According to r2SCAN, an orthorhombic strontium zirconium oxide SrZrO₃(001) slab (space group Cmcm) (Sr₂O₂-terminated, with O beneath, from the bulk band edges) has an E_vac − E_CBM of 0.21 eV.

At the HSE06 level, the (100) surface of BaIn2O4 (space group P21/c) (ending in O over BaIn, from the bulk band edges) shows an E_vac − E_CBM of 3.37 eV.

According to HSE06, the (102) surface of Mg2HgZnS4 (space group I-42m) (ending in Mg2HgZnS4 over Mg2HgZnS4, from the bulk band edges) has an E_vac − E_CBM of 4.08 eV.

At the r2SCAN level, an orthorhombic strontium calcium germanide Sr₃CaGe₂(010) slab (space group Ibam) (Sr-terminated, with Ge beneath, from the bulk band edges) shows an E_vac − E_CBM of 1.68 eV.

According to HSEsol, a monoclinic Cd₃HgS₃Se(010) slab (space group Cm) (film thickness 8.4 Å) has an E_vac − E_CBM of 4.20 eV.

According to HSE06, an orthorhombic barium lanthanum aluminum telluride Ba₂LaAlTe₅(100) slab (space group Cmc2₁) (terminated by a half-occupied layer of Ba₂LaAlTe₅, with Ba₂LaAlTe₅ beneath, from the bulk band edges) has an E_vac − E_CBM of 3.24 eV.

At the HSE06 level, a tetragonal copper tantalum niobium sulfide Cu₆TaNbS₈(100) slab (space group P4̄m2) (terminated by a half-occupied layer of Cu₂S₂, with CuTaS₂, Cu₂S₂ and CuNbS₂ beneath, from the bulk band edges) shows an E_vac − E_CBM of 2.82 eV.

According to HSE06, a cubic NH₄BPO₄F(110) slab (space group P2₁3) (H-terminated, with H, a half-occupied layer of N₂O₂, 3 H and NH₂BPO₂F beneath, from the bulk band edges) has an E_vac − E_CBM of 0.98 eV.